First-principles data

Crystal & Space group & Method & Result \\
\hline
FeIr$_2$ & Cmcm & r2SCAN & d(log moment)/d(log volume) 0.87; K 281 GPa \\
V4Zn & I4/mmm & r2SCAN & position of the reflectivity dip 450 nm; minimum reflectance of the dip 49 % \\